Simulation summary

La2Pd3Ga7 [P-6m2] by r²SCAN -> magnetic moment 0.00 μB per formula unit
tetragonal Cs2PdICl5 [I4mm] by r²SCAN+rVV10 -> magnetic moment per formula unit 0.00 μB